DFT results

r²SCAN run on Ag2TiF7 [C2/c] finished: antiferromagnetic ordering temperature = 14 K, magnetic ordering temperature in the mean-field approximation = 308 K, paramagnetic Curie temperature θ_p = 306 K, bandwidth of the spin-wave dispersion = 637 meV, fastest spin-wave speed = 2.9 km/s
PET-OMat-S (machine-learned potential) run on rhombohedral Co3MoRuW [R3m] (remark: without LO-TO splitting) finished: top zone-centre optical mode = 383 cm^-1
HSE run on chalcopyrite MgGeAs2 (100)/chalcopyrite MgGeP2 (100), lattice match 3 (remark: not checked against measurements) finished: valence-band edge of the film above that of the substrate = 0.48 eV, conduction-band edge of the film above that of the substrate = -0.07 eV
r2SCAN shifted to the HSE06 gap run on ScWN3 [R3c] finished: n_o(589 nm) = 3.89, refractive index along the c axis at 589 nm = 3.23
optB88-vdW run on tetragonal CaCs2F2H2 [I4/mmm], at a pressure of 4 GPa finished: lowest zone-center optical phonon frequency (negative if imaginary) = 59.81 cm^-1
r2SCAN+U run on triclinic NiO2Se [P1] finished: formation enthalpy = -0.7 eV/atom
HSE run on trigonal O6OsSr2 [P-3] finished: calculated smallest valence-to-conduction band gap at the same k-point = 2.152 eV
r2SCAN+rVV10 run on rhombohedral B2CS2Si [R3m] finished: volume per atom = 13 Å3/atom